First-principles data

Ba<sub>2</sub>Ca<sub>3</sub>O<sub>5</sub> [#12]
functional: r2SCAN meta-GGA
density: 4.75 g/cm³
decomposition energy (negative if stable): 55 meV/atom
cohesion energy: 5.43 eV/atom

Cu<sub>8</sub>NiTa<sub>10</sub>F<sub>60</sub> [#87]
functional: r2SCAN+U
density: 3.02 g/cm³
decomposition energy (negative if stable): 62 meV/atom

34.8Nb<sub>2</sub>O<sub>5</sub>·43.5HfO<sub>2</sub>·10.1Ta<sub>2</sub>O<sub>5</sub>·11.6TiO<sub>2</sub> glass
functional: r2SCAN+rVV10
remark: a learned potential made the glass
density: 5.943 g/cm³
Young's modulus: 85.418 GPa
mean cation coordination number: 5.775
mean bond distance: 1.999 angstrom
formation energy relative to the pure elements: -3.127 eV/atom

Hf6Po2S [P-3m1]
functional: r2SCAN meta-GGA
density: 12.32 g/cm³
decomposition energy (negative if stable): 174 meV/atom
cohesion energy: 5.57 eV/atom
total DOS at the Fermi energy: 0.29 per eV per atom

Mg<sub>5</sub>SiP<sub>2</sub> [#15]
functional: r2SCAN+rVV10
density: 2.05 g/cm³
decomposition energy (negative if stable): 32 meV/atom
cohesion energy: 3.17 eV/atom

YScFe<sub>4</sub> [#216]
functional: r2SCAN meta-GGA
density: 6.33 g/cm³

HfGe<sub>2</sub>O<sub>6</sub> [#162]
functional: DFT (PBEsol)
density: 7.47 g/cm³
decomposition energy (negative if stable): 28 meV/atom

Ta2OsIrSi2 [Pmc2_1]
functional: r2SCAN meta-GGA
density: 15.04 g/cm³
decomposition energy (negative if stable): 6 meV/atom
cohesion energy: 7.49 eV/atom
total DOS at the Fermi energy: 0.56 per eV per atom

Ge<sub>14</sub>Te<sub>46</sub>Se<sub>40</sub> glass
functional: r2SCAN+rVV10
remark: a learned potential made the glass
density: 5.03 g/cm³

FeSi [P63/mmc], started as NiAs type
functional: DFT (PBEsol)
density: 6.352 g/cm³
mean nearest-neighbour (NN) spacing: 2.336 angstrom
unit-cell parameter a: 2.697 angstrom
lattice constant c: 6.966 angstrom
d<sub>min</sub>(Fe–any atom): 2.336 angstrom
measured: FeSi (P213): density 6.16 g/cm³ (X-ray)

Cd<sub>3</sub>Ta<sub>2</sub>O<sub>8</sub> [#15]
functional: r2SCAN meta-GGA
density: 7.64 g/cm³
decomposition energy (negative if stable): 42 meV/atom
cohesion energy: 5.49 eV/atom

BaAu<sub>2</sub>SiSe<sub>4</sub> [#23]
functional: r2SCAN meta-GGA
density: 6.53 g/cm³
decomposition energy (negative if stable): 7 meV/atom
cohesion energy: 3.82 eV/atom

pyrochlore Dy<sub>2</sub>Mn<sub>2</sub>O<sub>7</sub>
functional: r2SCAN meta-GGA
density: 7.50 g/cm³
decomposition energy (negative if stable): -54 meV/atom

Fe<sub>5</sub>OsAl<sub>2</sub> [#132]
functional: r2SCAN meta-GGA
density: 8.71 g/cm³
cohesion energy: 5.00 eV/atom
total DOS at the Fermi energy: 0.594 per eV per atom

Mn<sub>2</sub>Pd<sub>5</sub>Sn [#55]
functional: r2SCAN meta-GGA
density: 10.14 g/cm³
decomposition energy (negative if stable): 3 meV/atom
cohesion energy: 4.30 eV/atom
total DOS at the Fermi energy: 0.20 per eV per atom

amorphous W61Ni39
functional: r2SCAN meta-GGA
remark: a learned potential made the glass; some cells are partly ordered
density: 16.0 g/cm³

Bi<sub>2</sub>Ti<sub>5</sub>O<sub>13</sub> [#2]
functional: r2SCAN+rVV10
density: 5.98 g/cm³
decomposition energy (negative if stable): 3 meV/atom
cohesion energy: 6.21 eV/atom

Mg<sub>3</sub>N<sub>2</sub> [#194]
functional: r2SCAN meta-GGA
density: 2.68 g/cm³
decomposition energy (negative if stable): 67 meV/atom
cohesion energy: 3.80 eV/atom
measured: Mg3N2 (Ia-3): density 2.712 g/cm³ (298 K), cohesive energy 442.96 kcal/mol (enthalpy of atomisation at 298.15 K)

TaNbWMo [I4/mmm]
functional: r2SCAN meta-GGA
density: 13.75 g/cm³
mean nearest-neighbour (NN) spacing: 2.785 angstrom
unit-cell parameter a: 4.555 angstrom
lattice constant c: 12.89 angstrom
average distance from Ta to its 8 nearest neighbors: 2.790 angstrom
average distance from Nb to its 8 nearest neighbors: 2.790 angstrom
measured: TaNbWMo (bcc, Im-3m): density 13.75 g/cm³ (as-cast, near-equiatomic)

Sr<sub>2</sub>Nb<sub>2</sub>O<sub>7</sub> [#63]
functional: r2SCAN meta-GGA
density: 5.10 g/cm³
decomposition energy (negative if stable): 5 meV/atom
cohesion energy: 6.48 eV/atom
measured: Sr2Nb2O7 (Cmc21): density 5.1 g/cm³ (X-ray density)

KTh2O2 [I4/mmm]
functional: r2SCAN meta-GGA
density: 5.70 g/cm³
decomposition energy (negative if stable): 514 meV/atom
cohesion energy: 5.69 eV/atom
total DOS at the Fermi energy: 0.73 per eV per atom

Ga<sub>3</sub>SbAs<sub>2</sub> [#9]
functional: r2SCAN+rVV10
density: 5.46 g/cm³
decomposition energy (negative if stable): 19 meV/atom
cohesion energy: 3.35 eV/atom

ZrTiMn3Si [P63mc]
functional: r2SCAN meta-GGA
density: 6.25 g/cm³
cohesion energy: 4.50 eV/atom
total DOS at the Fermi energy: 0.59 per eV per atom

46.2Ta<sub>2</sub>O<sub>5</sub>·24.8Y<sub>2</sub>O<sub>3</sub>·29.1ZrO<sub>2</sub> glass
functional: r2SCAN+rVV10
remark: a learned potential made the glass
density: 7.04 g/cm³